DFT results

According to r2SCAN, orthorhombic CaLu2O4 [Pnma, orthorhombic] has a first moment of the normalized calcium partial phonon density of states of 199 cm-1, a first moment of the normalized lutetium partial phonon density of states of 141 cm-1 and a first moment of the normalized oxygen partial phonon density of states of 396 cm-1.
According to r2SCAN, a (001) slab of tetragonal Sc5Ag4In [P4/mmm, tetragonal] (terminated by In over Sc) has a vacuum work function of 3.95 eV.
At the HSE06 level, rhombohedral Sr2BN2Br [R-3m, rhombohedral] shows a calculated band gap Eg of 3.54 eV.
According to r2SCAN, orthorhombic SrRhSn2 [Cmcm, orthorhombic] has a real dielectric function ε1(633 nm) of 0.32 and an imaginary relative permittivity (2nk) at 633 nm of 9.9.
At the r2SCAN+rVV10 level, hexagonal SrAs [P-62m, hexagonal] shows a valence-band separation Ev1 − Ev2 of 0.00 eV.
At the r2SCAN level, a (011) slab of orthorhombic Ce2CrN3 [Immm, orthorhombic] (terminated by half a plane of N over Ce) shows a vacuum work function of 2.39 eV.
At the r2SCAN+rVV10 with HSE06 band edges level, a native Te interstitial (Te_i) in defect chalcopyrite CdAl2Te4 (remark: further charges may be stable) shows an E(2+/+) - E_VBM of 0.64 eV, an E_CBM - E(2+/+) of 1.94 eV, an E(+/0) - E_VBM of 0.70 eV, an E_CBM - E(+/0) of 1.88 eV, an E(0/2-) - E_VBM of 2.18 eV and an E_CBM - E(0/2-) of 0.39 eV.
At the HSE06 level, a Te atom occupying a Si site (Te_Si) in glassy Si2N2O (remark: this method failed its lab check in oxides; a learned potential made the glass; often metastable) shows a standard deviation of the thermodynamic transition level ε(+2/+1) with respect to the VBM, over sites of 0.75 eV and a standard deviation of the thermodynamic transition level ε(+2/0) with respect to the VBM, over sites of 0.42 eV.
At the r2SCAN+rVV10 level, monoclinic BiSb7Te12 [C2/m, monoclinic] shows an elastic stiffness constant C44 of 20.6 GPa, an elastic stiffness constant C55 of 20.6 GPa, an elastic stiffness constant C66 of 28.2 GPa, an elastic stiffness constant C15 of -10.7 GPa, an elastic stiffness constant C25 of 10.7 GPa and an elastic stiffness constant C35 of 0.0 GPa.
According to r2SCAN on a learned potential's paths, Si_i diffusion in alpha-WSi2 (path: the easiest) has an activation barrier for hopping of 0.41 eV.
At the rVV10 level, monoclinic PtNiS4 [P2/m, monoclinic] shows a near-Fermi-level density of states (DOS, window half-width ≈ 0.2 eV) of 0.350 states/eV per atom, a shear modulus (VRH average) of 32.00 GPa, a Hill Young's modulus EH of 80.61 GPa and a νH of 0.259.
At the HSE06 level, a Fe atom occupying a Si site (Fe_Si) in glassy Na2Si2O5 (mean over sites) (remark: this method missed its lab check; a learned potential made the glass; HSE06 spreads holes too much in silica) shows a vertical transition level (-2 → -1) relative to the valence band maximum of 2.78 eV and an EC − Et, vertical transition -2 → -1 of 2.44 eV.
At the rev-vdW-DF2 level, melonite (NiTe2) shows an interlayer slip barrier per unit area of 10.79 meV/Å^2 and an interlayer slip barrier (harder-to-shear interface if there are two) of 10.79 meV/Å^2.
According to r2SCAN, TaMoN [P4/nmm] has a principal plasma energy ratio ħω_p,mid/ħω_p,max of 1, a solar absorptance αs (flat surface) of 43 %, a visible light transmittance of a film 10 nm thick of 24 %, a Q_LSP (−ε′/ε″) at 633 nm of 0.00, a reflectance at 633 nm of 61 % and a reflectivity difference ΔR between polarisations at λ = 633 nm of 14 points.
According to HSE06 with spin–orbit coupling, Li3As [P63/mmc] has an intrinsic conductivity normalised by the relaxation time τ at 600 K of 0.00013 ×10¹⁸ per Ω m s and an intrinsic conductivity normalised by the relaxation time τ at 900 K of 0.0082 ×10¹⁸ per Ω m s.
According to HSE06, rhombohedral NaSr3Be3(BO3)3F4 [R3m, rhombohedral] has a high-frequency relative permittivity of 2.43, a refractive index of 1.56, a birefringence δ of 0.054, a normal-incidence reflectance below the band gap of 0.048 and a clamped-ion polarisability of 20.5 Å³ per formula unit.
According to r2SCAN, orthorhombic Zr2SeS2 [Immm, orthorhombic] has a calculated band gap Eg of 0.00 eV.
At the r2SCAN level, cubic Pm2O3 shows a Pm–O nearest-neighbor distance of 2.34 Å.
According to r2SCAN, rhombohedral Sc4RhAgGa2 [R-3m, rhombohedral] has an electric field gradient Vzz at Rh of 2.46 ×10²¹ V/m², a Rh-site field-gradient asymmetry parameter of 0.00, an electric field gradient Vzz at Ag of -1.81 ×10²¹ V/m², an Ag-site field-gradient asymmetry parameter of 0.00, an electric field gradient Vzz at Ga of 1.18 ×10²¹ V/m² and a Ga-site field-gradient asymmetry parameter of 0.00.
According to r2SCAN with spin–orbit coupling, orthorhombic ZrPtGe [Pnma, orthorhombic] (remark: The undoped crystal's own electrons and holes change the coefficient by 10 μV/K or more up to 10²⁰ per cm³ at 300 K, up to 10²¹ at 600 K and up to 10²¹ at 900 K, and the second set's often at heavier doping and lower temperature too. Those values, of which some even have their sign reversed, hang on the overlap, and on giving electrons and holes the same relaxation time. HSE06 gives these bands no gap) has an intrinsic a-axis thermopower at 300 K of 27 μV/K, an intrinsic a-axis thermopower at 600 K of 54 μV/K, an intrinsic a-axis thermopower at 900 K of 50 μV/K, an intrinsic Seebeck coefficient along the b axis at 300 K of -40 μV/K, an intrinsic Seebeck coefficient along the b axis at 600 K of -46 μV/K and an intrinsic Seebeck coefficient along the b axis at 900 K of -42 μV/K.
According to r2SCAN+U, rhombohedral NiPtO3 [R-3, rhombohedral] (at 300 K) has a phonon frequency at which cumulative κ_lat reaches 50% of the total of 78 cm-1 and a phonon frequency at which cumulative κ_lat reaches 90% of the total of 133 cm-1.
According to r2SCAN, tetragonal ThPt2Ge2 [P4/nmm, tetragonal] has a 4s-projected electron count per Ge site in the occupied bands of 1.4, a barycentre of the filled part of the Ge 4s band referenced to the Fermi energy of -9.44 eV, a 4p-projected electron count per Ge site in the occupied bands of 2.8 and a barycentre of the filled part of the Ge 4p band referenced to the Fermi energy of -4.04 eV.
According to HSE06, triclinic MgCO3·5H2O [P-1, triclinic] has a calculated smallest valence-to-conduction band separation at the same k-point of 6.72 eV.
According to HSE06, an interstitial H atom (H_i) in diopside-type CaMgGe2O6 has an E(+/-) - E_VBM of 4.27 eV and an E_CBM - E(+/-) of 0.90 eV.
At the r2SCAN level, La2PtAuGe4 [Amm2] shows a 5d-projected electron count per Au site in the occupied bands of 9.5, a barycentre of the filled part of the Au 5d band referenced to the Fermi energy of -5.66 eV, a 4s-projected electron count per Ge site in the occupied bands of 1.4, a barycentre of the filled part of the Ge 4s band referenced to the Fermi energy of -8.84 eV, a 4p-projected electron count per Ge site in the occupied bands of 2.8 and a barycentre of the filled part of the Ge 4p band referenced to the Fermi energy of -3.40 eV.
According to r2SCAN, tetragonal PaFeAsN [P4/nmm, tetragonal] has a Pa 6d partial density of states at the Fermi level per eV per Pa atom of 0.11, a Pa 5f partial density of states at the Fermi level per eV per Pa atom of 0.36, a Fe 3d partial density of states at the Fermi level per eV per Fe atom of 0.28, an As 4s partial density of states at the Fermi level per eV per As atom of 0.001, an As 4p partial density of states at the Fermi level per eV per As atom of 0.034 and a N 2p partial density of states at the Fermi level per eV per N atom of 0.009.
According to r2SCAN+rVV10 and r2SCAN, orthorhombic AgInSeS [I2_12_12_1, orthorhombic] has an average electronic dielectric constant of 7.38.
At the r2SCAN+rVV10 level, YH2 (111) on a Rb2O (111) substrate (remark: this method failed a lab check: work of separation) shows an interfacial work of separation of 0.25 J m⁻².
At the r2SCAN+rVV10 and r2SCAN level, monoclinic ZnIn2Se2S2 [C2, monoclinic] (remark: signs depend on the cell's orientation) shows a d14 coefficient of -1.7 pC/N, a d16 coefficient of -8.9 pC/N, a d21 coefficient of -3.9 pC/N, a d22 coefficient of -0.8 pC/N, a d23 coefficient of 4.8 pC/N and a d25 coefficient of -4.0 pC/N.
According to r2SCAN, the (130) surface of Hf3TaGaSi [C2] has a surface energy γ of 2.33 J m⁻².
At the r2SCAN level, a slab cut parallel to the (10-10) plane of Cu7Zn2 (about 12 Å thick, with Ni for the outermost Cu) shows a calculated band gap Eg of 0.00 eV.
At the mBEEF level, monoclinic Pt10CuNi [P2/m, monoclinic] shows a near-Fermi-level density of states (DOS, window half-width ≈ 0.4 eV) of 0.952 states/eV per atom, a spin polarization near EF of -5.58 % and a highest spin moment of any atom of 1.134 μB.